Calculated properties

thoreaulite (Ta2SnO6), tin-site indium (In_Sn) by DD-RSH-CAM => (0/1+) charge transition level above the VBM 1.21 eV, (0/1+) charge transition level below the CBM 2.28 eV, (1−/0) charge transition level above the VBM 1.63 eV, (1−/0) charge transition level below the CBM 1.86 eV
Al2Ag2TeS3 (C2), tellurium-on-aluminum antisite (Te_Al) by r2SCAN with HSE06 band edges => (0/1+) charge transition level above the VBM 1.13 eV, (0/1+) charge transition level below the CBM 1.46 eV, (1−/0) charge transition level above the VBM 1.52 eV, (1−/0) charge transition level below the CBM 1.07 eV, (2−/1−) charge transition level above the VBM 2.26 eV, (2−/1−) charge transition level below the CBM 0.33 eV